Simulation summary

r²SCAN+rVV10 run on nickel platinum telluride (Ni3PtTe8) (C2/m) finished: number of electrons in occupied 5p states per Te atom = 4.2, occupied Te 5p band centre relative to E_F = -3.68 eV
r2SCAN run on intermetallic TiCrPt6 (P4/mmm) finished: number of electrons in occupied 3d states per Ti atom = 2.7, occupied Ti 3d band centre relative to E_F = -3.06 eV, number of electrons in occupied 3d states per Cr atom = 4.9, occupied Cr 3d band centre relative to E_F = -1.82 eV, number of electrons in occupied 5d states per Pt atom = 8.9, occupied Pt 5d band centre relative to E_F = -3.73 eV
r2SCAN run on intermetallic MgPdInSn (P3m1) finished: number of electrons in occupied 4d states per Pd atom = 9.4, occupied Pd 4d band centre relative to E_F = -3.55 eV, number of electrons in occupied 5s states per In atom = 1.3, occupied In 5s band centre relative to E_F = -5.47 eV, number of electrons in occupied 5p states per In atom = 2.2, occupied In 5p band centre relative to E_F = -2.77 eV
r2SCAN run on barium nickel phosphide (Ba2NiP3) (P2_1/c) finished: number of electrons in occupied 5p states per Ba atom = 6.0, occupied Ba 5p band centre relative to E_F = -13.69 eV, number of electrons in occupied 3d states per Ni atom = 9.0, occupied Ni 3d band centre relative to E_F = -1.82 eV, number of electrons in occupied 3p states per P atom = 4.1, occupied P 3p band centre relative to E_F = -3.41 eV
r²SCAN+rVV10 run on AsTe (P-1) finished: number of electrons in occupied 5p states per Te atom = 4.1, occupied Te 5p band centre relative to E_F = -2.91 eV
r²SCAN+U run on LiCo2TeO6 (P1) finished: number of electrons in occupied 3d states per Co atom = 7.0, normalized first moment of the occupied Co 3d projected density of states about the VBM = -3.68 eV, number of electrons in occupied 5s states per Te atom = 0.7, normalized first moment of the occupied Te 5s projected density of states about the VBM = -10.15 eV, number of electrons in occupied 5p states per Te atom = 1.2, normalized first moment of the occupied Te 5p projected density of states about the VBM = -6.07 eV
r2SCAN run on Fr3Pt2O4 (Cmcm) finished: number of electrons in occupied 5d states per Pt atom = 8.2, normalized first moment of the occupied Pt 5d projected density of states about the VBM = -2.78 eV, number of electrons in occupied 2p states per O atom = 5.0, normalized first moment of the occupied O 2p projected density of states about the VBM = -3.68 eV
r2SCAN run on intermetallic Cu7Ag (I4/mmm) finished: number of electrons in occupied 3d states per Cu atom = 9.8, occupied Cu 3d band centre relative to E_F = -2.92 eV, number of electrons in occupied 4d states per Ag atom = 9.8, occupied Ag 4d band centre relative to E_F = -5.48 eV